{"compound": "NiAs-type VTe", "method": "r2SCAN+rVV10", "conventional cell volume (4 atoms) [Å³]": 90.68}
{"compound": "ZrSi2O", "space_group": "Cmmm", "method": "DFT-PBEsol", "conventional cell volume [Å³]": 233.0, "number of atoms in the cell": 16}